Calculated properties

Task: estimate the r2SCAN+rVV10 result for In2ScNaI6 (space group R3).
Answer: formation energy from the elements -1.0 eV atom⁻¹

Q: What does HSEsol give for AlNiTa (space group Imma) (using the TaAgAl cell parameters)?
A: The electronic DOS in a window of about ±0.2 eV centered on the Fermi energy is 0.689 states/eV per atom.

Q: What does r²SCAN give for SnAu2Ba2As (space group P-6m2)?
A: The shear elastic modulus is 24.6 GPa, the Young's modulus of elasticity is 63.6 GPa, the transverse contraction ratio is 0.29, the mass density is 7.99 g cm⁻³, the bulk modulus is 48.7 GPa and the universal anisotropy is 0.24.

Task: estimate the HSE06 + spin-orbit coupling result for hole-type charge carriers in InPt2Zr2Sb (space group I-42d).
Answer: S at carrier concentration 1e+18 cm⁻³ and T = 900 K 621 μV K⁻¹, S at carrier concentration 1e+19 cm⁻³ and T = 900 K 492 μV K⁻¹, S at carrier concentration 1e+20 cm⁻³ and T = 900 K 298 μV K⁻¹ and S at carrier concentration 1e+21 cm⁻³ and T = 900 K 121 μV K⁻¹

Task: estimate the r²SCAN result for RhSbS (space group Pmn21).
Answer: formation energy from the elements -0.7 eV atom⁻¹

Task: estimate the HSE06+D3 result for SnHf4S3Se7 (space group P3m1) (uniaxially strained by -1.6% along [1-100]).
Answer: calculated smallest valence-to-conduction band gap at the same k-point 1.762 eV, strain energy Es 2.528 meV per atom and σ_uniaxial (tensile > 0) -1.969 GPa

Task: estimate the r²SCAN result for Sc6Si2BiSe3 (space group C2/m).
Answer: average Bader charge of Sc 1.61 e, average Bader charge of Si -1.94 e, average Bader charge of Bi -1.47 e and average Bader charge of Se -1.43 e

Q: What does r²SCAN give for AlFe8TaZr2 (space group R3m)?
A: The Zr 4d PDOS per atom integrated over occupied states is 3.3, the normalized first moment of the occupied Zr 4d projected density of states about EF is -2.46 eV, the Ta 5d PDOS per atom integrated over occupied states is 4.0, the normalized first moment of the occupied Ta 5d projected density of states about EF is -2.52 eV, the Fe 3d PDOS per atom integrated over occupied states is 6.8 and the normalized first moment of the occupied Fe 3d projected density of states about EF is -2.49 eV.

Q: What does optPBE-vdW give for CuTi2Ge (space group P4/mmm)?
A: The electronic DOS in a window of about ±0.2 eV centered on the Fermi energy is 1.019 states/eV per atom and the Fermi velocity averaged over the Fermi surface is 2.525 10⁵ m/s.

Task: estimate the r2SCAN+U, at the ground state's structure result for monticellite (CaMgSiO4) (space group Pnma).
Answer: predicted Ce³⁺ 5d level position below the host CBM 0.94 eV

Task: estimate the r²SCAN result for YMn10Fe2 (space group C2221).
Answer: Y 4d PDOS per atom integrated over occupied states 2.4, normalized first moment of the occupied Y 4d projected density of states about EF -2.20 eV, Mn 3d PDOS per atom integrated over occupied states 5.6, normalized first moment of the occupied Mn 3d projected density of states about EF -3.13 eV, Fe 3d PDOS per atom integrated over occupied states 6.8 and normalized first moment of the occupied Fe 3d projected density of states about EF -2.24 eV

Task: estimate the r²SCAN result for Sc5Ni2Ga5 (space group C2/m).
Answer: Vzz(Ni) 3.00 ×10²¹ V/m², EFG asymmetry (Ni) 0.98, magnitude of e²qQ/h at the Ni site 11.8 MHz and Ni NQR frequency ν_NQR (highest line) 6.75 MHz

Task: estimate the r²SCAN result for AlSc3Si2 (space group Immm).
Answer: real part ε1 of the complex permittivity for 633 nm light 2.5 and absorptive part ε2 of the complex permittivity for 633 nm light 16

Task: estimate the r²SCAN result for PdPt3Si4 (space group Pm).
Answer: stiffness matrix element C11 282 GPa, stiffness matrix element C12 132 GPa, stiffness matrix element C13 122 GPa, stiffness matrix element C22 240 GPa, stiffness matrix element C23 153 GPa and stiffness matrix element C33 291 GPa

Task: estimate the HSE06 result for a Si-for-N substitution in C12H16CaK2N12O16 (space group C2/m) (Wyckoff position 8j (0.1, 0.27, 0.59)) (remark: further charges may be stable).
Answer: charge-state transition level (3+/+) referenced to the VBM 2.04 eV, charge-state transition level (3+/+) under the CBM 4.16 eV, charge-state transition level (+/0) referenced to the VBM 3.75 eV, charge-state transition level (+/0) under the CBM 2.46 eV, charge-state transition level (0/-) referenced to the VBM 3.92 eV and charge-state transition level (0/-) under the CBM 2.29 eV

Task: estimate the r²SCAN result for Rh2Fe3 (space group P4/mmm).
Answer: density of states at the Fermi level 0.52 per eV per atom